DFT results

Q: What does PET-OMAD-S (machine-learned potential) give for tetragonal BaInP [I41md, no. 109]?
A: The conventional cell volume (Z = 4) is 345.7 Å³ and the volume per atom is 28.81 Å³.

Task: estimate the r2SCANh result for 2H-WSeS [P63mc, no. 186].
Answer: conventional cell volume (6 atoms) 121.0 Å³ and volume per atom 20.16 Å³

Q: What does r2SCAN give for rhombohedral Cs2AgI [R3m, no. 160]?
A: The unit-cell volume (hexagonal axes, Z = 3) is 685.6 Å³.

Q: What does r2SCAN give for orthorhombic Tl2SrTe4 [Cccm, no. 66]?
A: The unit-cell volume is 1046 Å³ and the number of formula units Z is 4.

Task: estimate the LDA result for hexagonal AlB2 [P6/mmm, no. 191].
Answer: volume of the conventional unit cell 24.62 Å³ and number of atoms in the cell 3

Q: What does PBE give for chalcopyrite ZnGeP2 [I-42d]?
A: The conventional cell volume (Z = 4) is 328.0 Å³.

Task: estimate the PBEsol result for trigonal TlPbGaCl6 [P3, no. 143].
Answer: unit-cell volume (Z = 1) 235.2 Å³

Q: What does r2SCAN+D3 give for tetragonal CsO2?
A: The unit cell volume is 141.8 Å³, the number of atoms in the cell is 6 and the volume per atom is 23.63 Å³.